compound	space group	method	net spin magnetisation including spin-orbit coupling [μB per formula unit]
rubidium lead protactinium oxide Rb4PbPa3O12	Im-3m	DFT (r2SCAN)	0.00
Ba6Pt2As	C2/m	r²SCAN+rVV10	0.41
Ba4LaPt3O12	C2/m	DFT (r2SCAN)	0.59
rubidium potassium uranium oxide Rb2KU2O7	Cmcm	r²SCAN+U	0.94
Zr-Au compound Zr3Au2	P4/mmm	DFT (r2SCAN)	0.34
silver lead chloride Ag3PbCl8	Cm	r²SCAN+rVV10	2.04
Hf-Pt-Ga compound Hf4PtGa	P4/mcc	DFT (r2SCAN)	0.00
C28H12F2I2N4S12	P-1	r²SCAN+rVV10	0.40
KLi2PbF8	P-1	DFT (r2SCAN)	1.00
Ba6As2NTe	P21/c	r²SCAN+rVV10	0.97
Rb2InAt6O18	R-3	DFT (r2SCAN)	0.99